DFT results

Task: estimate the r2SCAN+SOC result for a neutral C interstitial in Ta2VMoC2 [P3m1] (24-atom cell).
Answer: density of states N(E) averaged over approximately EF ± 0.4 eV 0.412 states/eV per atom

Task: estimate the PBEsol result for BeCu2PbSe4 [Aem2, no. 39].
Answer: density of states N(E) averaged over approximately EF ± 0.4 eV 0.377 states/eV per atom and energy relative to the ordered I-42m structure 11.06 meV/atom

Task: estimate the SOGGA result for Ta3AgAu [I4mm, no. 107].
Answer: density of states N(E) averaged over approximately EF ± 0.4 eV 0.583 states/eV per atom and formation energy referenced to the I4/mmm phases of Ta3Au2 and Ta3Ag2 -4.406 meV/atom

Q: What does r2SCAN give for the point defect Ti_Hf in ScHfPt4Al2 [P-6m2, no. 187] (site fraction 1/4)?
A: The density of states N(E) averaged over approximately EF ± 0.4 eV is 0.477 states/eV per atom.

Q: What does GAM give for CaCdCu4O6 [Pmm2]?
A: The density of states N(E) averaged over approximately EF ± 0.4 eV is 0.311 states/eV per atom.

Task: estimate the PBEsol result for Ba4Ag3Cu [Pmm2, no. 25].
Answer: density of states N(E) averaged over approximately EF ± 0.4 eV 0.751 states/eV per atom

Q: What does optPBE-vdW give for Br substituting for S (site 5 of 5) in Sn4S5SeTe2 [Pm] (1 in 10)?
A: The density of states N(E) averaged over approximately EF ± 0.4 eV is 0.282 states/eV per atom.

Task: estimate the SCAN+rVV10 result for Y2Pt10Cd3Ga [Amm2, no. 38].
Answer: density of states N(E) averaged over approximately EF ± 0.4 eV 0.470 states/eV per atom

Task: estimate the HSE06 result for the point defect Va_Ta^{0} (site 3 of 4) in Zr3Ta4C7 [P1, no. 1] (42-atom simulation cell).
Answer: density of states N(E) averaged over approximately EF ± 0.4 eV 0.199 states/eV per atom

Q: What does rev-vdW-DF2 give for Hf4ZrS8Te2 [C2/m, no. 12] (pressure: 2 GPa)?
A: The density of states N(E) averaged over approximately EF ± 0.4 eV is 0.206 states/eV per atom.

Q: What does r2SCAN-L give for Ga3Al3N5P [Pmm2] (-1.5% uniaxial strain along [010]) (remark: doubtful: the average over energy may be far from the value at the Fermi level itself, and can even change the other way)?
A: The density of states N(E) averaged over approximately EF ± 0.4 eV is 0.035 states/eV per atom.

Task: estimate the rMS-RPBEl result for the point defect Sb_Si (site 2 of 2) in dipalladium silicide (Pd2Si) [P31m, no. 157] (site fraction 1/9).
Answer: density of states N(E) averaged over approximately EF ± 0.4 eV 0.182 states/eV per atom

Task: estimate the vdW-DF2 result for Co3PdPt2 [Amm2] (spins ferromagnetic).
Answer: density of states N(E) averaged over approximately EF ± 0.4 eV 1.093 states/eV per atom, near-EF spin polarization -60.71 % and largest local spin magnetic moment μ_spin 1.846 Bohr magnetons

Q: What does LDA give for GeSSe [Pm, no. 6]?
A: The density of states N(E) averaged over approximately EF ± 0.4 eV is 0.248 states/eV per atom.

Q: What does r2SCAN give for Nb3SeTe8 [C2/m, no. 12] (+3.38% [100]/[010] shear strain)?
A: The density of states N(E) averaged over approximately EF ± 0.4 eV is 0.636 states/eV per atom.

Q: What does PBEsol give for VCoNi2Si8 [R-3m, no. 166] (pressure: 6 GPa)?
A: The density of states N(E) averaged over approximately EF ± 0.4 eV is 0.315 states/eV per atom.